| Compound | Symmetry | Case | Functional | Remark | Result |
|---|---|---|---|---|---|
| AgCr2O6 | P-1 | - | r²SCAN+U | - | mean Bader charge (Ag) 0.94 e; mean Bader charge (Cr) 2.15 e; mean Bader charge (O) -0.87 e |
| Sc2Se3 | C2/m | - | HSE06 + spin-orbit coupling | - | undoped Seebeck coefficient (900 K) -83 μV/K |
| orthorhombic-I ZrO2 | Pbca | Cr-on-Zr substitution | r²SCAN with HSE06 band edges | - | unpaired electrons (charge +2) 0.00; unpaired electrons (charge +1) 1; unpaired electrons (charge 0) 2; unpaired electrons (charge -1) 3; unpaired electrons (charge -2) 4 |
| In3AsP2 | Cc | - | r²SCAN + spin-orbit coupling | The undoped crystal's own electrons and holes change the coefficient by 10 μV/K or more up to 10¹⁸ per cm³ at 900 K, and the second set's often at heavier doping and lower temperature too. Those values hang on the gap, and on giving electrons and holes the same relaxation time. r2SCAN usually makes a gap too narrow. HSE06 gives these bands a gap of 1.02 eV | undoped Seebeck coefficient (best conducting, 600 K) -434 μV/K; undoped Seebeck coefficient (best conducting, 900 K) -269 μV/K; undoped Seebeck coefficient (second, 600 K) -449 μV/K; undoped Seebeck coefficient (second, 900 K) -278 μV/K; undoped Seebeck coefficient (third, 600 K) -455 μV/K; undoped Seebeck coefficient (third, 900 K) -283 μV/K |
| InGaAs2 (001) contacted by HfB2 | - | - | r²SCAN with HSE06 band edges | this method failed a lab check: a barrier's change between two contacts on one III–V crystal; this method failed a lab check: a barrier's change between two nitrides or other such compounds on Si or Ge | electron barrier -0.0525 eV; hole barrier 0.571 eV |
| La2Mg4RhIr | Amm2 | - | r2SCAN | - | bulk modulus 62 GPa |
| Tl2PbNb2O7 | C2/m | - | r²SCAN+rVV10 | - | nearest neighbours (Nb–O) 1.85 Å; nearest neighbours (Tl–O) 2.58 Å; nearest neighbours (Pb–O) 2.76 Å |
| C12H10N2O5Pb | Cc | - | r²SCAN+rVV10 | - | energy above hull 186 meV/atom; cohesive energy 5.15 eV/atom; density 2.45 g/cm³; formation energy with spin-orbit coupling -0.376 eV/atom |
| MgGeP2 | I-42d | - | the study of doping limits (r²SCAN, against HSE06's band edges) | - | n-type doping limit below the conduction-band bottom 0.18 eV; p-type doping limit above the valence-band top 0.39 eV |
| BaGd2PtO5 | P4/mbm | - | r2SCAN | - | magnetic moment 0.0 μB/atom |
| Ca3CrN4 | Pnma | - | r²SCAN + spin-orbit coupling | - | undoped carriers of each sign (900 K) 5.8e+15 per cm³ |
| Mg3BN3 | P4/mmm | under +3.6% shear between [110] and [001] | PET-OMAD-S (machine-learned potential) | - | mean lattice thermal conductivity at 300 K 14.65 W/(m K); lattice thermal conductivity across the c axis at 300 K 16.34 W/(m K); lattice thermal conductivity along the c axis at 300 K 11.26 W/(m K); mean lattice thermal conductivity at 300 K with a single isotope of each element 15.23 W/(m K) |